| formula | space group | system | functional | remark | result |
|---|---|---|---|---|---|
| Na2Rh | Fm-3m | at 4 GPa | DFT-PBEsol | - | density of states N(E) averaged over approximately EF ± 0.2 eV 1.459 states/eV per atom; average Fermi velocity 1.623 10⁵ m/s; maximum local spin moment 0.000 μ_B |
| Co5Ni3Pt2 | Amm2 | - | DFT (r2SCAN) | - | density of states N(E) averaged over approximately EF ± 0.2 eV 0.899 states/eV per atom; DOS spin polarization near EF -67.34 %; maximum local spin moment 2.001 μ_B |
| YAu4Ag2 | I4/mmm | - | MS2 | - | density of states N(E) averaged over approximately EF ± 0.2 eV 0.528 states/eV per atom |
| OsGa | Pm-3m | in the FeGa lattice | WC | - | density of states N(E) averaged over approximately EF ± 0.2 eV 0.566 states/eV per atom; average Fermi velocity 7.637 10⁵ m/s |
| Au3Cu | Pm-3m | +2% biaxial strain in the (110) plane | DFT (LDA) | doubtful | density of states N(E) averaged over approximately EF ± 0.2 eV 0.330 states/eV per atom; average Fermi velocity 8.351 10⁵ m/s |